Task: estimate the r²SCAN with HSE06 band edges result for a silicon-on-phosphorus substitution in IrSbP (P2<sub>1</sub>/c) (under the most favorable growth conditions for the defect).
Answer: defect formation energy at mid-gap 0.22 eV

Q: What does r2SCAN give for LuRhAl (Pnma)?
A: The DOS(E<sub>F</sub>) is 0.49 per eV per atom.

Q: What does r2SCAN give for Mn<sub>3</sub>Zr<sub>2</sub>Ge (C2/m)?
A: The d<sub>NN</sub>(Mn–Mn) is 2.55 angstrom, the nearest-neighbour bond length d(Mn–Ge) is 2.61 angstrom and the nearest-neighbour bond length d(Zr–Mn) is 3.01 angstrom.

Task: estimate the HSE06 result for a carbon-on-antimony substitution in chalcopyrite GaSb<sub>0.5</sub>As<sub>0.5</sub>.
Answer: transition level ε(0/-) measured from the VBM 0.01 eV and transition level ε(0/-) measured down from the CBM 1.05 eV

Task: estimate the r²SCAN+rVV10 result for AuInSe2 (P42/m).
Answer: 5d-projected electron count per Au site in the occupied bands 9.6, band center ε_5d − E<sub>VBM</sub> of occupied Au states -2.46 eV, 5s-projected electron count per In site in the occupied bands 1.0, band center ε_5s − E<sub>VBM</sub> of occupied In states -5.30 eV, 5p-projected electron count per In site in the occupied bands 1.6 and 4p-projected electron count per Se site in the occupied bands 4.5

Task: estimate the r2SCAN result for Gd<sub>2</sub>S<sub>3</sub>O<sub>12</sub> (R-3c).
Answer: magnetization M 0.82 μ_B/atom

Q: What does optPBE-vdW give for SnCuHf<sub>2</sub> (P4/mmm)?
A: The cell volume per atom is 19.5 Å³/atom.

Q: What does r2SCAN give for Ba<sub>2</sub>SeO<sub>5</sub> (Fmm2)?
A: The D<sub>calc</sub> is 5.14 g/cc, the E<sub>compound</sub> − E<sub>competing</sub> phases is 27 meV/atom and the cohesive energy per atom is 4.67 eV/atom.